Calculated properties

When Eu<sub>2</sub>O<sub>6</sub>S (No. 15) is calculated with r2SCAN0, the spin magnetic moment of Eu is 5.90 μB and the spin magnetic moment of O is 0.05 μB.